VMnFe4Si2 (space group R-3m), transition: Curie / r²SCAN linear response, Monte Carlo / linear-response Curie temperature TC: 426 K